Calculated properties

compound & symmetry & system & method & result \\
\hline
TeSbBr & P3m1 & - & PBE0 & calculated VBM–CBM gap 2.0 eV \\
LuGaO3 & P63cm & - & r²SCAN & maximum Pockels coefficient r$_{max}$ 0.83 pm/V; maximum electro-optic figure of merit n³r 6.63 pm/V; maximum n³r/ε with ε along the applied field 0.56 pm/V \\
Fm-3m CoO(100) on Pbcn Rh2S3(100) & - & - & r2SCAN+rVV10 with HSE06 band edges & VBO (CoO relative to Rh$_{2}$S$_{3}$) -0.67 eV; CBO (CoO relative to Rh$_{2}$S$_{3}$) 1.80 eV \\
Ca$_{2}$AuGa$_{2}$ & C2/m & - & r²SCAN & Au 5d orbital occupancy per atom 9.6; E$_{F}$-referenced center of mass of the occupied Au 5d partial DOS -4.93 eV; Ga 4s orbital occupancy per atom 1.5; E$_{F}$-referenced center of mass of the occupied Ga 4s partial DOS -6.12 eV; Ga 4p orbital occupancy per atom 2.8; E$_{F}$-referenced center of mass of the occupied Ga 4p partial DOS -2.03 eV \\
Ta$_{2}$AlW$_{6}$Ti$_{3}$ & Imm2 & - & GGA-PBEsol & formation energy from the elements 0.0 eV/atom \\
Nb5Al2C3 & R-3m & - & r²SCAN & N_4d(E$_{F}$) of Nb in states/(eV·Nb atom) 0.47; N_3p(E$_{F}$) of Al in states/(eV·Al atom) 0.063; N_2p(E$_{F}$) of C in states/(eV·C atom) 0.11 \\
NdTm$_{3}$S$_{6}$ & P2$_{1}$/m & - & r²SCAN & elastic tensor component C$_{11}$ 134 GPa; elastic tensor component C$_{12}$ 39.7 GPa; elastic tensor component C$_{13}$ 58.8 GPa; elastic tensor component C$_{22}$ 143 GPa; elastic tensor component C$_{23}$ 54.5 GPa; elastic tensor component C$_{33}$ 147 GPa \\
HfPd2Bi & P4/mmm & - & r²SCAN & nearest-neighbour spacing d(Pd–Pd) 2.71 Å; first-neighbor distance r(Hf–Pd) 2.83 Å; first-neighbor distance r(Pd–Bi) 3.08 Å \\
IrPdB & Fdd2 & - & r²SCAN & superconducting energy gap 0.024 meV; London magnetic penetration depth 69 nm; coherence length 2300 nm; γ (with electron-phonon mass enhancement) 4.0 mJ/(K² mol of formula units); D(E$_{F}$) including both spins 0.41 per eV per atom; plasma energy ħω_p 3.4 eV \\
Pnma YF3(010) on F-43m SiGe(110) & - & - & r2SCAN+rVV10 with HSE06 band edges & VBO (YF$_{3}$ relative to SiGe) -6.34 eV; CBO (YF$_{3}$ relative to SiGe) 2.97 eV \\
SrDy$_{2}$S$_{4}$ & Pnma & at 600 kelvin & r²SCAN & median speed of heat-carrying phonons along the highest-κ direction 1.6 km s⁻¹; median relaxation time of heat-carrying phonons along the highest-κ direction 3.8 ps \\
ScPd & Pm-3m & - & r²SCAN & real part of the dielectric constant at a wavelength of 633 nm -5.1; optical dielectric constant (imaginary part, 633 nm) 5.3 \\
TaNbO4 & C2/m & - & r²SCAN & elastic tensor component C$_{46}$ -7.1 GPa \\
NaSm$_{3}$SiS$_{7}$ & P6$_{3}$ & - & r²SCAN & electric field gradient V$_{zz}$ at Na 0.48 ×10²¹ V/m²; asymmetry parameter η of the Na EFG tensor 0.00; magnitude of C$_{Q}$(Na) 1.20 MHz; frequency of the uppermost Na NQR line 0.600 MHz; electric field gradient V$_{zz}$ at Si -1.01 ×10²¹ V/m²; asymmetry parameter η of the Si EFG tensor 0.00 \\
RbAgBiBr6 & C2 & - & HSE & size of the largest magnetic moment inside any silver atomic sphere 0.33 μ_B; size of the largest magnetic moment inside any bromine atomic sphere 0.13 μ_B \\
ZnPSe & Pmn2$_{1}$ & - & MACE-MPA-0 (machine-learned potential) & lowest optical-branch frequency at the BZ center (negative for an imaginary mode) 51.90 cm⁻¹ \\